First-principles data

Q: What does DFT-r2SCAN give for Ra8Hg4Sn3Bi in Pmm2?
A: The net magnetic moment is 0.00 μB/formula unit.

Task: estimate the DFT-PBEsol result for VNb2N3 in Immm, #71 (remark: another spin order may be lower).
Answer: total spin moment 0.86 μB per formula unit

Task: estimate the DFT-r2SCAN result for Os7W2Ti8Si2 in I4/mmm, #139.
Answer: total magnetic moment per formula unit 0.00 μB

Task: estimate the DFT-r2SCAN result for Cu2O5Se in C2/c, #15.
Answer: magnetic moment per formula unit 0.00 μB

Task: estimate the LDA (VWN) result for MnCr2Sb3 in P-3m1, #164 (remark: another spin order may be lower).
Answer: total magnetic moment 7.73 μB per formula unit

Task: estimate the r2SCAN+rVV10 result for Cu4KSb2Se2 in P4/mmm, #123.
Answer: magnetic moment 0.00 μB per formula unit

Task: estimate the HSEsol result for LuLi3O3 in R-3, #148.
Answer: magnetic moment per formula unit 0.00 μB

Q: What does r2SCAN+rVV10 give for In4Te2S in P2/m, #10?
A: The net moment per formula unit is 0.00 μB.

Task: estimate the DFT-r2SCAN result for Li3FeSb2 in I-42d.
Answer: magnetic moment 0.00 μB/formula unit

Q: What does DFT-r2SCAN give for Nb5In2Si in I4/mcm?
A: The magnetic moment is 0.00 μB per formula unit.

Task: estimate the DFT-r2SCAN result for orthorhombic InLaO3.
Answer: magnetic moment per formula unit 0.00 μB

Task: estimate the DFT-r2SCAN result for Al4RhNi3 in P4/mmm, #123.
Answer: total magnetic moment 0.00 μB per formula unit

Task: estimate the r2SCAN+U result for Cr2PtNiO6 in R3, #146 (remark: the magnetic order is undecided).
Answer: total spin moment 2.0 μB/formula unit

Task: estimate the r2SCAN+rVV10 result for Hg2WO4 in C2/c.
Answer: total magnetic moment 0.00 μB/formula unit

Task: estimate the DFT-PBEsol result for IrTlCs2Cl6 in Fm-3m, #225.
Answer: total spin moment 0.00 μB/formula unit

Task: estimate the SOGGA result for In6TiSc5 in Immm, #71 (remark: other calculations of this phase find no net moment).
Answer: magnetic moment 1.79 μB per formula unit